crystal	space group	functional	result
alpha-Mg	-	DFT (LDA)	cell volume V 43.27 Å³; number of atoms in the cell 2; volume per atom 21.63 Å³
GdPd	No. 63	PBE0	volume of the unit cell 185.6 Å³; number of formula units Z 4
CaCl2-type CaBr₂	-	PET-OMAD-S (machine-learned potential)	cell volume (Z = 2) 191.6 Å³; volume per atom 31.94 Å³
ordered Mg₃Ga₀.₅Al₀.₅	No. 123	LAK	cell volume V 162.7 Å³; number of atoms in the cell 8
LaRh2Pt3	Cmmm	DFT (r2SCAN)	volume of the unit cell 217.4 Å³; number of atoms in the cell 12
α-BeH₂	-	PBE0	conventional cell volume (36 atoms) 279.7 Å³
CaAc2Te3	Immm	r2SCAN+rVV10	unit-cell volume 425.8 Å³; number of atoms in the cell 12; volume per atom 35.48 Å³
rock-salt NbC	No. 225	DFT-PBEsol	unit cell volume 88.11 Å³; number of atoms in the cell 8
Na2PbBiBr8	P2/m	r2SCAN+rVV10	unit cell volume (12 atoms) 387.7 Å³
RuCuZn₂	No. 123	DFT (r2SCAN)	unit cell volume 51.87 Å³; number of atoms in the cell 4
Ti₃PdPt₂In₂Al	No. 38	DFT (r2SCAN)	volume of the unit cell 303.1 Å³; number of atoms in the cell 18
G-phase Sc₆Ni₁₆Si₇	-	DFT (r2SCAN)	unit-cell volume (116 atoms) 1464 Å³
MgZn3O4	Pm	MACE-MPA-0 (machine-learned potential)	conventional cell volume 98.69 Å³; number of formula units Z 1; volume per atom 12.34 Å³
Sc₆RuTe₂	No. 189	r2SCAN+rVV10	unit-cell volume (9 atoms) 196.5 Å³; volume per atom 21.83 Å³
Ca₂Si	No. 85	r2SCAN+rVV10	unit cell volume 888.9 Å³; number of formula units Z 10
PbZnSeTe	No. 160	PET-OMat-S (machine-learned potential)	unit cell volume (hexagonal axes, 12 atoms) 350.4 Å³; volume per atom 29.20 Å³